DFT results

Compound & Space group & Case & Theory & Remark & Result \\
\hline
θ-Al$_2$O$_3$ & No. 12 & beryllium dopant on an aluminum site (Be$_\text{Al}$), site 4i at 0.09 0 0.3 & HSE06 & further charges may be stable & zero-phonon transition energy for electron capture by the q = 0 defect 5.45 eV; reorganization energy for electron capture by the q = 0 defect 1.62 eV; average phonon energy ⟨ħω⟩ for electron trapping at a defect of charge 0 76 meV; Huang–Rhys factor S (lower bound, electron capture, q = 0) 21.4; classical energy barrier to non-radiative electron capture by the defect in charge state 0 2.26 eV; luminescence band maximum for radiative capture of an electron by the defect with charge 0 3.83 eV \\
benitoite-type BaO$_9$Si$_3$Sn & - & Sn$_\text{Si}$ & r2SCAN with HSE06 band edges & - & zero-phonon transition energy for electron capture by the q = +1 defect 4.89 eV; reorganization energy for electron capture by the q = +1 defect 1.36 eV; average phonon energy ⟨ħω⟩ for electron trapping at a defect of charge +1 68 meV; classical energy barrier to non-radiative electron capture by the defect in charge state +1 2.29 eV; luminescence band maximum for radiative capture of an electron by the defect with charge +1 3.53 eV; FWHM at 300 K of the luminescence from electron capture by a centre of charge +1 0.77 eV \\